Crystal & Space group & Case & Functional & Remark & Result \\
\hline
Ag12Al3Sn & P4/mmm & - & r2SCAN & - & ε′(633 nm) -19; imaginary part of the relative permittivity at 633 nm 9.5 \\
monoclinic RuBiF$_{7}$ & No. 14 & - & r2SCAN+rVV10 & the magnetic order is undecided & site magnetic moment (max.) 1.15 Bohr magnetons; μ$_{0M}$ 0.00 T; ferromagnetic stabilization energy relative to the lowest competing magnetic order -1 meV per magnetic atom \\
orthorhombic CuRhZr$_{4}$ & No. 65 & - & r2SCAN & - & average volume per atom 19.3 Å³/atom \\
trigonal Ti$_{2}$Zr$_{3}$TaN$_{6}$ & No. 164 & - & r2SCAN & - & formation enthalpy -1.76 eV per atom \\
triclinic VCu$_{2}$KBr$_{8}$ & No. 2 & - & r2SCAN+rVV10 & - & minimum Cu–Br interatomic distance 2.37 angstrom; minimum V–Br interatomic distance 2.40 angstrom; minimum K–Br interatomic distance 3.25 angstrom \\
Ga$_{0.4}$O$_{0.6}$ glass & - & F$_{i}$ center, average over sites, Fermi level at the valence band maximum, referenced to the F$_{2}$ molecule & HSE06 & this method failed its lab check; a learned potential made the glass & ΔH$_{f}$ of the defect, charge state 0 -0.57 eV; ΔH$_{f}$ of the defect, charge state -1 0.46 eV \\
Li2MnSnS4 & Pna21 & - & r2SCAN & - & elastic stiffness constant C$_{11}$ 64.9 GPa; elastic stiffness constant C$_{12}$ 31.1 GPa; elastic stiffness constant C$_{13}$ 25.8 GPa; elastic stiffness constant C$_{22}$ 56.6 GPa; elastic stiffness constant C$_{23}$ 24.5 GPa; elastic stiffness constant C$_{33}$ 70.7 GPa \\
Ni7Zn3 & C2/m & (010) surface, 5.4 Å film & PBEsol & - & electronic density of states near the Fermi level (within about 0.2 eV) 1.200 states/eV per atom; electron spin polarization in an energy window around E$_{F}$ -54.73 %; maximum site-projected spin moment 0.588 Bohr magnetons \\
Mn2Ge3O8 & C2/m & - & r2SCAN+U & - & Pugh ratio (K/G) 2.90; v$_{l}$ 6.67 km/s; v$_{t}$ 3.24 km/s; average sound velocity 3.64 km/s; Debye temp. 491 K; amorphous limit of the lattice thermal conductivity 1.5 W/m-K \\
In$_{0.4}$O$_{0.6}$ glass & - & Ni$_{i}$ center, arithmetic mean over sites & r2SCAN & the same calculation in HSE06 failed its lab check; a learned potential made the glass; only 1 of 6 sites gave a value & (+1/0) thermodynamic transition level above the valence band edge 1.99 eV \\
monoclinic CaCl$_{2}$F$_{2}$ & No. 12 & - & HSE06 & - & theoretical band gap E$_{g}$ 4.26 eV \\
monoclinic GaBaH$_{5}$ & No. 4 & - & r2SCAN & - & principal EFG component V$_{zz}$ at the Ba site 4.07 ×10²¹ V/m²; EFG asymmetry parameter η at the Ba site 0.75; magnitude of the Ba quadrupole coupling constant 23.2 MHz; highest Ba NQR frequency 12.6 MHz; principal EFG component V$_{zz}$ at the Ga site -4.08 ×10²¹ V/m²; EFG asymmetry parameter η at the Ga site 0.07 \\
ErNi10Si2 & P4/nmm & - & r2SCAN & - & ε$_{2}$^inter(0.5 eV) 88; ε$_{2}$^inter(0.75 eV) 65; ε$_{2}$^inter(1 eV) 46; ε$_{2}$^inter(1.25 eV) 34; ε$_{2}$^inter(1.5 eV) 28; ε$_{2}$^inter(2 eV) 23 \\
Chevrel-phase Mo$_{3}$S$_{4}$ & - & - & r2SCAN & - & plasma frequency 1.7 eV; rms Fermi velocity √⟨v_F²⟩ 0.18 ×10⁶ m/s; ħω_ln 15 meV; ħω̄_2 20 meV; electron-phonon coupling constant λ times mean square phonon energy 560 meV²; phonon energy ħω where cumulative λ(ω) reaches λ/2 15 meV \\
Ti$_2$MnNiPt$_2$Ga$_2$ & P-4m2 & - & r2SCAN & - & elastic stiffness constant C$_{11}$ 198 GPa; elastic stiffness constant C$_{12}$ 133 GPa; elastic stiffness constant C$_{13}$ 137 GPa; elastic stiffness constant C$_{33}$ 188 GPa; elastic stiffness constant C$_{44}$ 72.0 GPa; elastic stiffness constant C$_{66}$ 80.3 GPa \\
orthorhombic Mo$_{2}$C(010)/trigonal SrSb$_{2}$O$_{6}$(11-20), coincidence cell 2 & - & - & r2SCAN+rVV10 & - & minimum distance across the interface d$_{min}$ 1.95 angstrom; interface dipole (ID) -0.0252 eV \\